Simulation summary

chalcopyrite CdSiAs2 (I-42d) by RPBE => unit-cell volume 407.7 Å³, number of formula units Z 4
tantalum ruthenium aluminum germanide TaRu$_{2}$Al$_{2}$Ge (I4/mmm, No. 139) by PET-OMat-S (machine-learned potential) => unit-cell volume 351.7 Å³, number of atoms in the cell 24
Y2Mo2O7 (Fd-3m) by r2SCAN => unit-cell volume (88 atoms) 1082 Å³
ScBrI2 (C2/m) by BEEF-vdW => unit-cell volume (Z = 4) 621.0 Å³